Computed values

- triclinic HfNbO4 (No. 2): SCAN total magnetic moment per atom 0.0 μB per atom